Computed values

Within DFT (PBEsol), tetragonal intermetallic InMn₂Rh₃ (#123) is found to have a unit-cell volume (6 atoms) of 85.81 Å³.
Within r2SCAN meta-GGA, hexagonal intermetallic ScNb₂Zn₆ (#191) is found to have a unit-cell volume of 141.3 Å³ and a number of formula units Z of 1.
Within rSCAN, trigonal HfTa₄NbC₆ (hafnium tantalum niobium carbide) (#156) is found to have a unit-cell volume of 135.6 Å³ and a number of atoms in the cell of 12.
Within PET-OMAD-S (machine-learned potential), Mg4IrAuSn2 (P-6m2) is found to have a unit-cell volume (Z = 1) of 158.0 Å³ and a volume per atom of 19.75 Å³.
Within r2SCAN meta-GGA, monoclinic LiSi₂BO₆ (#5) is found to have a unit-cell volume (Z = 2) of 211.8 Å³ and a volume per atom of 10.59 Å³.
tetragonal intermetallic Au₄Al₃ (#139) was studied in SevenNet-0 (machine-learned potential), where its unit-cell volume equals 239.7 Å³, its number of formula units Z equals 2 and its volume per atom equals 17.12 Å³.
RbCu2VS4 (Ama2) was studied in r2SCAN meta-GGA, where its unit-cell volume equals 734.4 Å³ and its number of formula units Z equals 4.
orthorhombic Al₃GaSb₂As₂ (#38) was studied in r²SCAN+D3(BJ), where its unit-cell volume equals 410.3 Å³ and its number of formula units Z equals 2.
L12 Pt₃Fe was studied in PET-OMat-S (machine-learned potential) (remark: not the ground state), where its unit-cell volume equals 59.62 Å³ and its number of atoms in the cell equals 4.
tetragonal HfRuN₂ (hafnium ruthenium nitride) (#123) was studied in DFT (PBEsol), where its unit-cell volume (4 atoms) equals 42.19 Å³.
Within SevenNet-0 (machine-learned potential), cubic intermetallic Cu₃In (#221) is found to have a unit-cell volume (4 atoms) of 57.58 Å³.
Within RPBE, ZB indium arsenide is found to have a unit-cell volume (8 atoms) of 244.7 Å³.
monoclinic intermetallic Ta₄TiV₃Fe₄ (#10) was studied in r2SCAN meta-GGA, where its unit-cell volume equals 166.4 Å³ and its number of atoms in the cell equals 12.
triclinic Tl₂SiSe₃ (#2) was studied in PET-OMAD-S (machine-learned potential), where its unit-cell volume (Z = 2) equals 339.1 Å³.
Within rev-vdW-DF2, hcp terbium (#194) is found to have a unit-cell volume of 61.94 Å³, a number of atoms in the cell of 2 and a volume per atom of 30.97 Å³.
tetragonal Cu₃AsS₄ was studied in PET-MAD-S 1.6 (machine-learned potential), where its unit-cell volume (Z = 2) equals 290.6 Å³.
orthorhombic InAuSb₂ (indium gold antimonide) (#25) was studied in DFT-LDA, where its unit-cell volume (Z = 1) equals 96.17 Å³ and its volume per atom equals 24.04 Å³.
Within DFT (PBEsol), trigonal KLi₂LuSb₂ (potassium lithium lutetium antimonide) (#164) is found to have a unit-cell volume (6 atoms) of 155.7 Å³ and a volume per atom of 25.95 Å³.
Within PET-OMat-S (machine-learned potential), Cd4Se2STe (Cm) is found to have a unit-cell volume of 487.3 Å³ and a number of atoms in the cell of 16.
Within DFT (PBE), Zn2PdO3 (P2/m) is found to have a unit-cell volume of 150.8 Å³ and a number of formula units Z of 2.
Within r2SCAN meta-GGA, orthorhombic Sc₂Pt₈Si₃Bi₂ (#64) is found to have a unit-cell volume of 1085 Å³ and a number of formula units Z of 4.
SrMg2P2 (P-3m1) was studied in MACE-MPA-0 (machine-learned potential), where its unit-cell volume (Z = 1) equals 115.1 Å³ and its volume per atom equals 23.02 Å³.
Within rVV10, monoclinic Ga₄Se₃S (#12) is found to have a unit-cell volume (32 atoms) of 797.4 Å³ and a volume per atom of 24.92 Å³.
trigonal Zn₂Cd₂SeTe₃ (#156) was studied in HSE03, where its unit-cell volume equals 245.6 Å³ and its number of formula units Z equals 1.